Computed values

compound	symmetry	theory	remark	result
Y2Sc2Sb3Te	Cmmm	DFT-r2SCAN	-	volume of the conventional unit cell 446.3 Å³; number of formula units Z 2; volume per atom 27.89 Å³
Cd2SeS	P63mc	Stillinger-Weber (force field)	-	volume of the conventional unit cell 209.8 Å³; number of formula units Z 2
Y3Pb2Ge3	Cmcm	r²SCAN+rVV10	-	volume of the conventional unit cell (Z = 4) 775.4 Å³; volume per atom 24.23 Å³
CoAg5	Cmmm	DFT-PBEsol	not the ground state	volume of the conventional unit cell (12 atoms) 189.0 Å³
Ca8Ni	P-6m2	DFT-r2SCAN	-	volume of the conventional unit cell 698.8 Å³; number of atoms in the cell 18
La2Be2O5 (lanthanum beryllate)	C2/c	DFT-PBE	-	volume of the conventional unit cell (36 atoms) 553.0 Å³
EuBe(BF4)F3	R3m	DFT-r2SCAN	-	volume of the conventional unit cell (hexagonal axes) 378.6 Å³; number of atoms in the cell 30
Td-tungsten telluride	-	B3LYP	it relaxed far from the starting structure	volume of the conventional unit cell (12 atoms) 586.6 Å³; volume per atom 48.88 Å³
B2 MgAg	Pm-3m	DFT-r2SCAN	-	volume of the conventional unit cell (Z = 1) 36.19 Å³
Li2CaSiSe4	I-42m	r²SCAN+rVV10	-	volume of the conventional unit cell (16 atoms) 354.7 Å³; volume per atom 22.17 Å³
Li2Al2VO5	R3m	r²SCAN+U	-	volume of the conventional unit cell (hexagonal axes) 255.3 Å³; number of atoms in the cell 30
GaAlP2	Pmc21	CHGNet 0.3.0 (machine-learned potential)	-	volume of the conventional unit cell (8 atoms) 167.2 Å³
B2 PdAl	-	DFT-r2SCAN	-	volume of the conventional unit cell (2 atoms) 28.42 Å³
Ti2Br5Cl	Amm2	rVV10	-	volume of the conventional unit cell 439.8 Å³; number of atoms in the cell 16
AgSbOS	P4/nmm	SevenNet-l3i5+D3(BJ) (machine-learned potential)	-	volume of the conventional unit cell 132.9 Å³; number of atoms in the cell 8
Cd5Zn2S6Se	R3m	PET-OMat-S+D3(BJ) (machine-learned potential)	-	volume of the conventional unit cell (hexagonal axes, Z = 3) 1007 Å³
Cu3Al	P4/mmm	DFT-PBE	-	volume of the conventional unit cell (4 atoms) 50.55 Å³
CaHfO	Cmcm	DFT-r2SCAN	-	volume of the conventional unit cell 1626 Å³; number of atoms in the cell 96
RhSbSe	P213	DFT-r2SCAN	-	volume of the conventional unit cell (12 atoms) 241.1 Å³
NiInSn	Ima2	DFT-PBEsol	-	volume of the conventional unit cell 217.5 Å³; number of formula units Z 4; volume per atom 18.13 Å³
La2PbI2	R-3m	rVV10	-	volume of the conventional unit cell (hexagonal axes) 614.0 Å³; number of formula units Z 3; volume per atom 40.94 Å³
Hf7Nb2	P-6m2	DFT-PBE	-	volume of the conventional unit cell 193.5 Å³; number of atoms in the cell 9
W2Se3Te	Imm2	PET-OMat-S+D3(BJ) (machine-learned potential)	-	volume of the conventional unit cell 510.1 Å³; number of formula units Z 4
Au2ZnSnSe3S	Cm	BEEF-vdW	-	volume of the conventional unit cell 428.8 Å³; number of atoms in the cell 16; volume per atom 26.80 Å³
Mg4ScZn5	P4/mmm	DFT-PBEsol	-	volume of the conventional unit cell 173.2 Å³; number of atoms in the cell 10; volume per atom 17.32 Å³
InP3O9 (indium metaphosphate)	Cc	r²SCAN+rVV10	-	volume of the conventional unit cell 673.9 Å³; number of formula units Z 4; volume per atom 12.96 Å³
antifluorite potassium hexachlorostannate(IV)	-	BLYP	-	volume of the conventional unit cell (Z = 4) 1138 Å³
ThIrAs	P213	DFT-r2SCAN	-	volume of the conventional unit cell 279.0 Å³; number of formula units Z 4
EuBF4Cl	Pmn21	PBE+U	-	volume of the conventional unit cell 214.3 Å³; number of formula units Z 2
Mo4S7Se	P3m1	PBE+D3(BJ)	-	volume of the conventional unit cell (12 atoms) 210.6 Å³; volume per atom 17.55 Å³
Y4MgZnAl2	R-3m	DFT-r2SCAN	-	volume of the conventional unit cell (hexagonal axes, 24 atoms) 576.7 Å³
Mg8CuAu2	C2/m	DFT-r2SCAN	-	volume of the conventional unit cell (22 atoms) 423.1 Å³